[r²SCAN] ZrTiSi2 [P2_1/m]: conventional cell volume = 130.3 Å³, number of formula units Z = 2, volume per atom = 16.29 Å³
[PBEsol] CoPt3Si8 [Pm-3m]: conventional cell volume (Z = 1) = 179.7 Å³
[r²SCAN] Li2InGaSe2Te2 [Fmm2]: unit cell volume (32 atoms) = 888.4 Å³
[AM05] LiBaB9O15 [R-3c]: conventional cell volume (hexagonal axes) = 1828 Å³, number of atoms in the cell = 156